Simulation summary

TiV3MoAs4 (titanium vanadium molybdenum arsenide) [Cm]; DFT (PBEsol); total magnetic moment 0.00 μB per formula unit
Rb2Ce2Se5 (rubidium cerium selenide) [Cmce]; r²SCAN+rVV10; magnetic moment 0.00 μB/formula unit
ZrTe3O8 [Ia-3]; HSE06 hybrid DFT; magnetic moment 0.00 μB per formula unit
RbPbCo2Br8 (rubidium lead cobalt bromide) [R-3]; r²SCAN+U+rVV10; net magnetic moment 0.00 μB per formula unit
RhIrGa2 [P4/mmm]; r2SCAN meta-GGA; net moment 0.00 μB/formula unit
TiNb2Sn intermetallic [Ama2]; r2SCAN meta-GGA; magnetic moment per formula unit 0.00 μB
Ba8PbSn7O16 (barium lead tin oxide) [P1]; r²SCANh; net magnetic moment 0.00 μB per formula unit
La6WO12 (lanthanum tungsten oxide) [R-3]; HSE06 hybrid DFT; magnetic moment 0.00 μB per formula unit
Rh2O3(II)-type iron sesquioxide; r²SCAN+U+rVV10; magnetic moment 0.00 μB per formula unit
CoRu3Cu3 intermetallic [Imm2]; DFT (PBEsol) (remark: another spin order may be lower); net moment per formula unit 1.30 μB
CuSc6Hf2N9 (copper scandium hafnium nitride) [R-3m]; r2SCAN meta-GGA; net magnetic moment 0.00 μB per formula unit
monoclinic zinc molybdate; r2SCAN meta-GGA; magnetic moment per formula unit 0.00 μB
CuNbO4 (copper niobium oxide) [P2/c]; r2SCAN meta-GGA; net magnetic moment 0.00 μB per formula unit
ZnInGeN3 [P2_1]; r2SCAN meta-GGA; total magnetic moment 0.00 μB per formula unit
lizardite-1T (Mg3Si2O5(OH)4); r2SCAN meta-GGA; magnetic moment 0.00 μB per formula unit
Rh4NiCu5 intermetallic [P3m1]; DFT (PBEsol) (remark: doubtful; another spin order may be lower); magnetic moment 1.04 μB per formula unit
Ge2V2O7 [C2/c]; r²SCAN+U; total spin moment per formula unit 0.00 μB
RbMnSbO4 [Pnma]; r2SCAN meta-GGA; total magnetic moment 0.00 μB/formula unit
NiB8 [P-1]; r2SCAN meta-GGA (remark: the magnetic order is undecided); magnetic moment 0.12 μB/formula unit
BeCrV2B2O12 [C2]; r²SCAN+rVV10; total spin moment per formula unit 0.00 μB
GeP2S [Pmn2_1]; r²SCAN+rVV10; total moment μ_tot 0.00 μB per formula unit
Mg31MnO32 (magnesium manganese oxide) [Pm-3m]; r²SCAN0 (remark: the magnetic order is undecided); magnetic moment 5.00 μB/formula unit
CsMgCrF6 (cesium magnesium chromium fluoride) [Imma]; PBE+U; net magnetic moment 3.00 μB/formula unit
Ti2NbMoCu2 intermetallic [Pmma]; r2SCAN meta-GGA; magnetic moment 0.00 μB per formula unit
yttrium monocarbide [I4/mmm]; r²SCAN+rVV10; net magnetic moment 0.00 μB/formula unit
Pb(BF4)Cl [Pmn2_1]; r²SCAN+rVV10; magnetic moment 0.00 μB per formula unit
iridium trioxide [R-3c]; r2SCAN meta-GGA; magnetic moment 0.00 μB/formula unit
MnFeCo4Ga2 intermetallic [P4/mmm]; HISS (remark: another spin order may be lower); magnetic moment 12.50 μB/formula unit
hexagonal gadolinium(III) oxide [P-3m1]; r²SCAN+rVV10 (remark: other calculations of this phase find no net moment); total spin moment per formula unit 14.0 μB
TaNb4S4 [I4/m]; r2SCAN meta-GGA; total magnetic moment 0.00 μB per formula unit
Li2CuW2O8 [P-1]; PBE0 (remark: other calculations of this phase find no net moment); total magnetic moment 1.00 μB per formula unit
Ni3Co4O9 (nickel cobalt oxide) [Imm2]; r²SCAN+U; magnetic moment per formula unit 0.00 μB